First-principles data

| formula | symmetry | theory | result |
|---|---|---|---|
| PbBeNa2P2 | P3m1, trigonal | B1WC | conventional cell volume 129.0 Å³; number of atoms in the cell 6 |
| FeB | Pccn | r²SCAN | conventional cell volume (80 atoms) 664.8 Å³ |
| Ti2Te | P6_3/mmc, hexagonal | r2SCAN+SOC | conventional cell volume 121.1 Å³; number of formula units Z 2 |
| Pd2Pt | P-3m1, trigonal | r2SCAN+SOC | conventional cell volume 45.02 Å³; number of atoms in the cell 3 |
| SbNb2BiO10 | Pm | r²SCAN | conventional cell volume 195.6 Å³; number of atoms in the cell 14; volume per atom 13.97 Å³ |
| PuPbBa2O6 | Fm-3m, cubic | r²SCAN | conventional cell volume (40 atoms) 655.2 Å³ |
| Ni2BO3F | Pna2_1, orthorhombic | r2SCAN+U | conventional cell volume 265.2 Å³; number of formula units Z 4 |
| NbInO3 | R-3, rhombohedral | r²SCAN | conventional cell volume (hexagonal axes, Z = 6) 530.7 Å³ |
| VMo5N3 | P3m1 | r²SCAN | conventional cell volume 105.5 Å³; number of atoms in the cell 9 |
| Cu2Ga3 | P-3m1 | PET-OMAD-S (machine-learned potential) | conventional cell volume 74.52 Å³; number of atoms in the cell 5; volume per atom 14.90 Å³ |
| K2CeP2O8 | I4_1/amd, tetragonal | revPBE | conventional cell volume (Z = 4) 883.0 Å³ |
| Bi2CuAgSr2 | Amm2, orthorhombic | r²SCAN | conventional cell volume (Z = 2) 349.4 Å³ |